First-principles data

1. ZnIn2Te2O10 in P42/mnm, #136: HSE06+D3 theoretical band gap 2.6 eV
2. PdRhTe2 in P-3m1: r2SCAN volume 21 Å³/atom
3. Gd2Co3B6 in Cmmm: r2SCAN density 7.93 g/cm³, cohesive energy 5.87 eV/atom, states at Fermi level 0.186 per eV per atom
4. Mn3O2(SO4)2 in P-1, #2: r2SCAN volume 12 Å³/atom
5. BiNbO4 in P-1, temperature: 300: r2SCAN lattice thermal conductivity in its best direction at 300 K by the Boltzmann equation in r2SCAN 2.09 W/(m K), mean lattice thermal conductivity with one isotope of each element at 300 K by the Boltzmann equation in r2SCAN 1.87 W/(m K), share of the heat-carrying phonons' scattering that is by four-phonon collisions at 300 K by the Boltzmann equation in r2SCAN 11 %, free path beyond which half of the heat is carried at 300 K by the Boltzmann equation in r2SCAN 13.1 nm
6. LiLaPbP2 in Pmmm, #47: PBEsol density of states within about 0.2 eV of the Fermi level 0.299 states/eV per atom
7. GaAl2PAs2 in P3m1, #156: PET-OMat-S (machine-learned potential) volume 23 Å³/atom
8. TaWMoRu in F-43m: vdW-DF-cx density of states within about 0.2 eV of the Fermi level 0.777 states/eV per atom, mean Fermi velocity 3.957 10⁵ m/s
9. PbBi2Te2 in P-3m1, #164: r2SCAN+rVV10 volume 35 Å³/atom
10. YSc2Ir in Pnma, #62: r2SCAN largest atomic moment 0.05 μB, magnetisation 0.03 T, size of the spin polarisation at Fermi level 11 %
11. TiPO3F3 in P-1, #2: r2SCAN+rVV10 shear modulus 21 GPa, Young's modulus 54 GPa
12. ordered Mg0.5Zn0.5O in R-3m, #166, under uniaxial strain of -1.6% in the [1-100] direction: rigid-ion Morse (force field) lowest optical phonon at the zone centre (negative if imaginary) 193.1 cm⁻¹
13. KRh(PO4)2 in C2/m, #12: r2SCAN volume 14 Å³/atom
14. NaLiCrF5 in P-1: PBE+U lattice constant a 5.451 Å, lattice constant b 5.853 Å, lattice constant c 7.367 Å
15. Ba2FeTaO6 in Cmmm, #65: r2SCAN+U theoretical least direct gap 2.57 eV
16. MnSnO4 in I41md, #109: r2SCAN+U density 6.15 g/cm³